Calculations on InGa<sub>3</sub>SbAs<sub>3</sub> [Pm, No. 6] with HSE06 yield a theoretical E<sub>gap</sub> of 0.5 eV.